DFT results

- chalcopyrite ZnSiAs2: DFT-r2SCAN volume per atom 21.5 Å³ per atom
- CaRh3Ga2 [P6/mmm]: PET-MAD-S 1.6 (machine-learned potential) volume per atom 17.1 Å³ per atom